First-principles data

When La7Pt3 (space group P6_3mc) is calculated with r2SCAN meta-GGA, the ratio of the second-largest to the largest principal plasma energy is 0.82, the solar absorptance αs (flat surface) is 35 %, the luminous transmittance in daylight (10 nm film) is 31 %, the plasmonic quality factor −ε1/ε2 at 633 nm is 0.61, the optical reflectance for 633 nm light is 65 % and the ΔR between polarizations at 633 nm is 7 points.
When Fe3Co4Ge2 (space group P-3m1) is calculated with r2SCAN meta-GGA, the ratio of the second-largest to the largest principal plasma energy is 1, the solar absorptance αs (flat surface) is 41 %, the luminous transmittance in daylight (10 nm film) is 21 %, the plasmonic quality factor −ε1/ε2 at 633 nm is 0.00, the optical reflectance for 633 nm light is 55 % and the ΔR between polarizations at 633 nm is 2 points.
We ran r2SCAN meta-GGA on Y3Cu2Ga3 (space group Cmcm) and found that its ratio of the second-largest to the largest principal plasma energy is 0.65, its solar absorptance αs (flat surface) is 44 %, its luminous transmittance in daylight (10 nm film) is 37 %, its plasmonic quality factor −ε1/ε2 at 633 nm is 0.26, its optical reflectance for 633 nm light is 53 % and its ΔR between polarizations at 633 nm is 11 points.
We ran r2SCAN meta-GGA on Mg3ScTi15N20 (space group R3m) and found that its ratio of the second-largest to the largest principal plasma energy is 1, its solar absorptance αs (flat surface) is 52 %, its luminous transmittance in daylight (10 nm film) is 57 %, its plasmonic quality factor −ε1/ε2 at 633 nm is 0.00, its optical reflectance for 633 nm light is 17 % and its ΔR between polarizations at 633 nm is 3 points.